1. B₅N₄As [I4̄, #82]: r²SCAN entropy (298.15 K) 59.33 J/(mol K)
2. BaSr₂RuSb₂O₆ [P3m1, #156]: PBEsol+DMFT Sommerfeld coefficient 7.88 mJ/(mol K²)
3. VTa [Cmmm]: PBEsol+DMFT Sommerfeld coefficient 11.128 mJ/(mol K²)
4. silver magnesium platinum oxide (Ag₃Mg₂PtO₆) [C2/m, #12]: r²SCAN constant-volume heat capacity at 50 K 49 J/(mol K), constant-volume heat capacity at 100 K 102 J/(mol K), constant-volume heat capacity at 200 K 186 J/(mol K), constant-volume heat capacity at 298 K 233 J/(mol K), constant-volume heat capacity at 600 K 280 J/(mol K), constant-volume heat capacity at 1000 K 292 J/(mol K)
5. silver copper manganese fluoride (Ag₂CuMnF₈) [I4̄m2, #119]: r²SCAN+U energy above the ground-state hull 129 meV/atom, D(E_F) 0.24 per eV per atom, Sommerfeld parameter γ from the bare DOS at E_F 7.0 mJ/(mol K²), ρ_calc 5.05 g/cm³
6. CaNi2In2 [C2/m]: r²SCAN energy above the ground-state hull 64 meV/atom, cohesive energy (E_coh) 3.53 eV per atom, D(E_F) 0.58 per eV per atom, Sommerfeld parameter γ from the bare DOS at E_F 6.80 mJ/(mol K²), ρ_calc 6.41 g/cm³
7. intermetallic Y₅Cu₂In [I4/mcm, #140]: r²SCAN energy above the ground-state hull 27 meV/atom, cohesive energy (E_coh) 4.14 eV per atom, D(E_F) 1.06 per eV per atom, Sommerfeld parameter γ from the bare DOS at E_F 20.08 mJ/(mol K²), ρ_calc 5.54 g/cm³
8. barium magnesium bismuth fluoride (BaMgBiF) [P4/nmm, #129]: PET-OMAD-S (machine-learned potential) lowest zone-center optical phonon frequency (negative if imaginary) 54.81 1/cm, isotropically averaged linear thermal expansion coefficient (TEC) at room temperature 19.43 ×10⁻⁶ K⁻¹, mode-averaged Grüneisen parameter at room temperature 1.343, isobaric heat capacity at room temperature 97.64 J/(mol K), entropy (298.15 K) 159.16 J/(mol K)